First-principles data

tetragonal Sc5AlN6 (P4/mmm)
functional: PET-OMat-S+D3(BJ) (machine-learned potential)
cell volume: 129.8 Å³
number of atoms in the cell: 12

wurtzite InSb (P63mc)
functional: PBE+D3(BJ)
cell volume: 141.6 Å³
number of atoms in the cell: 4

V3ZnCu (I4mm)
functional: r2SCAN
cell volume: 130.0 Å³
number of atoms in the cell: 10

orthorhombic LaAu2ZnAl (F222)
functional: r2SCAN
cell volume: 419.7 Å³
number of formula units Z: 4

InGaWO6 (P-421m)
functional: r2SCAN+rVV10
cell volume: 202.2 Å³
number of formula units Z: 2

rhombohedral Ir (R-3m)
functional: TM
cell volume (hexagonal axes, 9 atoms): 127.1 Å³
volume per atom: 14.12 Å³

tetragonal Ni2MnGa (I4/mmm)
functional: PBEsol
cell volume (Z = 2): 92.76 Å³

MoPd7 (P-6m2)
functional: PBEsol
cell volume: 116.5 Å³
number of atoms in the cell: 8

CaIrIn2 (Cmcm)
functional: PBEsol
cell volume (16 atoms): 348.1 Å³

Ta4ZrRh (P4/mmm)
functional: TM
cell volume (6 atoms): 107.0 Å³

trigonal GaAl3N2P2 (P3m1)
functional: MACE-MPA-0 (machine-learned potential)
cell volume (8 atoms): 124.4 Å³

monoclinic Hf2TiVO8 (Cm)
functional: PW91
cell volume (24 atoms): 322.9 Å³